1. Al2O3 glass, interstitial carbon atom (C_i): hybrid DFT (HSE06) (remark: this method missed its lab check; a learned potential made the glass) standard deviation over sites of the vertical level above valence band (charge -3 to -2) 0.51 eV
2. HfO2 glass, interstitial fluorine atom (F_i): hybrid DFT (HSE06) (remark: this method missed its lab check; a learned potential made the glass) standard deviation over sites of the vertical level above valence band (charge 0 to -1) 0.21 eV
3. Al3NO3 glass, europium-on-aluminum substitution (Eu_Al): hybrid DFT (HSE06) (remark: this method missed its lab check in oxides; a learned potential made the glass; often inside a band) standard deviation over sites of the vertical level above valence band (charge 0 to +1) 0.22 eV
4. amorphous Ga2O3, Sn on Ga's site: hybrid DFT (HSE06) (remark: this method missed its lab check; a learned potential made the glass) standard deviation over sites of the vertical level above valence band (charge 0 to +1) 0.62 eV, standard deviation over sites of the vertical level above valence band (charge -1 to 0) 0.35 eV
5. SrTiO3 glass, sulfur-on-oxygen substitution (S_O): hybrid DFT (HSE06) (remark: this method missed its lab check; a learned potential made the glass; often inside a band) standard deviation over sites of the vertical level above valence band (charge +1 to +2) 0.44 eV
6. HfSiO4 glass, interstitial hydrogen atom (H_i): hybrid DFT (HSE06) (remark: this method missed its lab check; a learned potential made the glass; only 5 of 12 sites gave a value) standard deviation over sites of the vertical level above valence band (charge 0 to +1) 0.81 eV
7. amorphous Ta2O5, interstitial Ni: hybrid DFT (HSE06) (remark: this method missed its lab check; a learned potential made the glass; only 2 of 6 sites gave a value) standard deviation over sites of the vertical level above valence band (charge +2 to +3) 0.28 eV